r2SCAN+D3(BJ) gives C₈H₆N₂O₂S₄ (P1̄, no. 2) a volume of the conventional unit cell of 268.5 Å³ and a number of formula units Z of 1. r2SCAN gives OsTi₂C (I4mm, no. 107) a volume of the conventional unit cell (Z = 2) of 103.6 Å³. r2SCAN+rVV10 gives (SF3)(BF4) (P213) a conventional cell volume (Z = 4) of 671.4 Å³. r2SCAN gives DyNiSn4 (Cmmm) a unit cell volume (24 atoms) of 557.5 Å³. optB86b-vdW predicts that InNi₃ (Pm3̄m, no. 221) has a cell volume V of 51.17 Å³ and a number of atoms in the cell of 4. PET-OMAD-S (machine-learned potential) predicts that Co₃Si (P6₃/mmc, no. 194) has a unit cell volume (Z = 2) of 80.66 Å³. r2SCAN gives Pd₅Sr (F4̄3m, no. 216) a unit cell volume of 431.9 Å³, a number of atoms in the cell of 24 and a volume per atom of 17.99 Å³. HSE06 predicts that LiCuS (P1) has a volume of the unit cell (Z = 4) of 184.9 Å³. HSE06 predicts that Hg₃₆O₃₈ (C2, no. 5) has a unit cell volume of 2728 Å³ and a number of atoms in the cell of 148. r2SCAN+rVV10 predicts that GdRbCl₄ (P1̄, no. 2) has a unit cell volume (12 atoms) of 341.2 Å³ and a volume per atom of 28.43 Å³. PBEsol gives CuAlTe2 (P3m1) a unit cell volume (Z = 1) of 108.0 Å³ and a volume per atom of 27.01 Å³. PBEsol predicts that Li₁₃Pd₂ (P1̄, no. 2) has a conventional cell volume of 252.9 Å³ and a number of atoms in the cell of 15. r2SCAN predicts that InSc₂Ag (P4/mmm, no. 123) has a conventional cell volume (4 atoms) of 85.38 Å³. PBEsol gives FePtCa₂N (P4/mmm, no. 123) a unit cell volume (5 atoms) of 84.14 Å³ and a volume per atom of 16.83 Å³. HSE06 predicts that In₃ZnAg₄La₂ (Amm2, no. 38) (remark: doubtful: this method may have relaxed the cell to another structure than the given one) has a cell volume V (Z = 2) of 480.9 Å³ and a volume per atom of 24.05 Å³. r2SCAN predicts that In₂HgTe₂ (P2₁/m, no. 11) has a unit cell volume (10 atoms) of 309.7 Å³ and a volume per atom of 30.97 Å³. PBEsol gives Ni₃Ge₂ (P6̄m2, no. 187) a unit-cell volume of 63.32 Å³ and a number of formula units Z of 1. r2SCAN predicts that GdSb₂O₄I (P4/mmm, no. 123) has a unit cell volume of 141.1 Å³ and a number of formula units Z of 1. r2SCAN+SOC predicts that La₃AsS₃ (P2₁/m, no. 11) has a cell volume V of 408.6 Å³ and a number of formula units Z of 2. r2SCAN gives Zn₃Na₄S₅ (Pnma, no. 62) a conventional cell volume (Z = 4) of 946.6 Å³ and a volume per atom of 19.72 Å³. PBE gives Sn3HfTi2O9 (P4mm) a unit-cell volume (15 atoms) of 211.2 Å³. PBEsol gives Ge2BiSbTeSe4 (Cm) a volume of the conventional unit cell (Z = 2) of 483.9 Å³. HSE06 predicts that Au₃Zr₅ (P4/mmm, no. 123) has a unit cell volume of 166.0 Å³ and a number of atoms in the cell of 8. r2SCAN+rVV10 gives PtBa₂I₂ (R3̄m, no. 166) a cell volume (hexagonal axes, Z = 3) of 630.8 Å³. BEEF-vdW gives SiSb₄Se₇ (P3̄m1, no. 164) a cell volume of 340.0 Å³, a number of formula units Z of 1 and a volume per atom of 28.33 Å³. LAK predicts that cubic hafnium(IV) nitride has a cell volume (Z = 4) of 308.0 Å³. r2SCAN gives NbW4Si10 (I4/mmm) a unit cell volume of 408.9 Å³ and a number of atoms in the cell of 30. HSE06 gives UBiBaKO₇ (Imma, no. 74) a volume of the unit cell (Z = 4) of 727.3 Å³. r2SCAN predicts that Sc₃BN (I4mm, no. 107) has a unit cell volume of 156.4 Å³ and a number of atoms in the cell of 10. r2SCAN gives spinel Ge₂SiN₄ a unit-cell volume of 524.7 Å³ and a number of atoms in the cell of 56. EAM (force field) gives Ni₅Pt₃ (I4̄m2, no. 119) a unit cell volume of 192.3 Å³, a number of atoms in the cell of 16 and a volume per atom of 12.02 Å³. r2SCAN gives SrNiSi3 (I4mm) a cell volume V of 170.2 Å³, a number of formula units Z of 2 and a volume per atom of 17.02 Å³.